First-principles data

Formula	Space group	Theory	Remark	Result
ScNiAg$_{3}$Bi$_{3}$	#156	r²SCAN+rVV10	-	unit cell volume (80 atoms) 1818 Å³; volume per atom 22.73 Å³
AlB$_{4}$N$_{5}$	#160	DFT-r2SCAN	-	volume of the unit cell (hexagonal axes) 203.1 Å³; number of atoms in the cell 30; volume per atom 6.771 Å³
Mg$_{4}$ZnO$_{5}$	#71	MACE-MPA-0 (machine-learned potential)	-	cell volume V 195.0 Å³; number of formula units Z 2; volume per atom 9.749 Å³
rocksalt ScS	#225	MACE-MPA-0 (machine-learned potential)	-	cell volume V 140.9 Å³; number of atoms in the cell 8
SrFeOsO6	P312	HSEsol	doubtful	cell volume 115.9 Å³; number of atoms in the cell 9
Mg$_{3}$WO$_{6}$	#205	DFT-r2SCAN	-	cell volume 946.4 Å³; number of atoms in the cell 80
Ba2Mn2ZnAs2Te2	P-4m2	r²SCAN+rVV10	-	unit-cell volume (Z = 1) 244.2 Å³; volume per atom 27.13 Å³
Hf$_{2}$ZrS$_{6}$	#164	PBE+D3(BJ)	-	unit cell volume (9 atoms) 194.5 Å³
Al$_{3}$In	#139	DFT-PBE	-	unit cell volume 154.2 Å³; number of atoms in the cell 8; volume per atom 19.27 Å³
CsPt6P2	I4/mmm	DFT-r2SCAN	-	unit cell volume (18 atoms) 349.9 Å³
LiTc$_{2}$Rh$_{3}$	#38	DFT-r2SCAN	-	unit cell volume 163.3 Å³; number of formula units Z 2; volume per atom 13.61 Å³
C4O2Te4	P21/c	r²SCAN+D3(BJ)	-	volume of the unit cell (Z = 2) 454.4 Å³; volume per atom 22.72 Å³
Sb$_{2}$STeI$_{2}$	#31	PBE+D3(BJ)	-	cell volume V 379.8 Å³; number of formula units Z 2
Nb$_{3}$VO$_{10}$	#1	SevenNet-0+D3(BJ) (machine-learned potential)	-	cell volume V (Z = 1) 166.5 Å³; volume per atom 11.89 Å³
Mg$_{3}$HgS$_{4}$	#215	PET-OMAD-S (machine-learned potential)	-	volume of the conventional unit cell 185.1 Å³; number of formula units Z 1
Ge$_{3}$SiO$_{8}$	#65	DFT-r2SCAN	-	volume of the conventional unit cell 214.5 Å³; number of atoms in the cell 24